Calculated properties

Na2Li3Ta5S10 (R3m); DFT-r2SCAN; net magnetic moment 0.00 μB per formula unit
rhombohedral Cd5SeS4 (No. 160); r2SCAN+rVV10; net magnetic moment 0.00 μB per formula unit